Calculations on TiTaNb in P4/nmm with r²SCAN yield a unit cell volume (6 atoms) of 107.2 Å³ and a volume per atom of 17.86 Å³. With GGA-PBEsol, we obtain for GaAl6Sb7 in I-4m2 a unit-cell volume of 814.9 Å³ and a number of formula units Z of 2.